According to GGA-PBEsol, AuCu₅Sn₆ (P-3m1, trigonal) has a unit-cell volume of 227.7 Å³ and a number of atoms in the cell of 12.
According to GGA-PBE, half-Heusler ScNiSb has a cell volume V (12 atoms) of 229.3 Å³ and a volume per atom of 19.10 Å³.